DFT results

tetragonal MgCdRh8Zn4Si2 (No. 139), +4.5% shear strain between [001] and [100] by HSE06 hybrid DFT → calculated bandgap 0.00 eV